Simulation summary

Formula  Space group  Theory  Unit cell volume [Å³]  Number of atoms in the cell
hexagonal potassium hydride (KH)  No. 194  r2SCAN+rVV10  88.28  4